Simulation summary

Within HSE06, Sr5Sn4 (space group C2/m) is found to have a calculated electronic band gap E$_g$ with SOC included of 0.00 eV.